Compound, Theory, Volume of the conventional unit cell (hexagonal axes) [Å³], Number of formula units Z, Volume per atom [Å³]
YAB (YAl3(BO3)4), vdW-DF2, 570.0, 3, 9.500